Simulation summary

crystal & symmetry & functional & conventional cell volume [Å³] & number of atoms in the cell & volume per atom [Å³] \\
\hline
TiV2 & Fd-3m & TPSS & 350.4 & 24 & 14.60 \\